{"formula": "PbCm2Si2S8", "sg": "Cc, monoclinic", "xc": "r²SCAN", "energy above hull [meV/atom]": 0.0, "cohesive energy [eV/atom]": 4.70, "density [g/cm³]": 5.47, "net moment [μB per formula unit]": 14, "formation energy with spin-orbit coupling [eV/atom]": -1.337}
{"formula": "Mg3CuIn", "sg": "C2/m, monoclinic", "xc": "r²SCAN", "plasma frequency [eV]": 6.01, "rms Fermi velocity [×10⁵ m/s]": 9.36, "resistivity times mean free path [×10⁻¹⁶ Ω m²]": 13.6, "lowest plasma frequency [eV]": 5.12, "highest plasma frequency [eV]": 6.92, "resistivity times mean free path along best axis [×10⁻¹⁶ Ω m²]": 10.7}
{"formula": "NaCd2Zn2P3", "sg": "R-3m", "xc": "r²SCAN", "rms displacement at 298 K (Na, c) [Å]": 0.131, "rms displacement at 298 K (Na, perpendicular to c) [Å]": 0.145, "rms displacement at 298 K (Cd, c) [Å]": 0.119, "rms displacement at 298 K (Cd, perpendicular to c) [Å]": 0.130, "rms displacement at 298 K (Zn, c) [Å]": 0.139, "rms displacement at 298 K (Zn, perpendicular to c) [Å]": 0.099}
{"formula": "CuP2Se", "sg": "Pbca, orthorhombic", "case": "small hole polaron", "xc": "r2SCAN+rVV10", "remark": "no self-trapped carrier was found", "trapping energy [eV]": 0.00}
{"formula": "interface of BaTiO3 with LaScxIn1−xO3 (x = 0.25) (substrate: BaTiO3(001))", "xc": "a dielectric-dependent hybrid + spin-orbit coupling", "hole barrier from the first layer into the second [eV]": -0.017, "calculated first layer's gap [eV]": 3.187, "calculated second layer's gap [eV]": 5.525}
{"formula": "NaTl3U2S6", "sg": "C2/m", "xc": "r2SCAN+rVV10", "resistivity times mean free path along worst axis [×10⁻¹⁶ Ω m²]": 652, "spin polarisation of current [%]": 100}
{"formula": "Hf3Zr2Pt3", "sg": "P63/mcm, hexagonal", "xc": "r²SCAN", "states at Fermi level with spin-orbit coupling [per eV per atom]": 0.59, "cohesive energy with spin-orbit coupling [eV/atom]": 6.51}
{"formula": "Cu2CdSnTe3S", "sg": "Cm, monoclinic", "case": "Sb on the Sn site", "xc": "r2SCAN+rVV10 with HSE06 band edges", "emission width at 300 K (hole capture at charge 0) [eV]": 0.19}
{"formula": "Cs5RbCl6", "sg": "C2/m, monoclinic", "xc": "r2SCAN+rVV10", "nearest neighbours (Rb–Cl) [Å]": 3.33, "nearest neighbours (Cs–Cl) [Å]": 3.43}
{"formula": "La5W2O12", "sg": "C2/m, monoclinic", "xc": "r2SCAN+U", "gap slope with pressure [meV/GPa]": -2.0, "calculated gap slope with log volume [eV]": 0.31, "calculated least direct gap slope with log volume [eV]": 0.31, "log moment slope with log volume": 0.09, "hydrostatic bulk modulus [GPa]": 150}
{"formula": "Ti4GaSn", "sg": "C2/m, monoclinic", "xc": "PET-OMAD-S (machine-learned potential)", "lowest optical phonon at the zone centre (negative if imaginary) [cm⁻¹]": 104.8}
{"formula": "Cu2NiSiSe2Te2", "sg": "C2, monoclinic", "xc": "PBEsol+DMFT", "largest lasting moment of a d shell in the paramagnet [μB]": 0.535, "largest instantaneous moment of a d shell [μB]": 1.037, "mass enhancement of the quasiparticles": 1.676}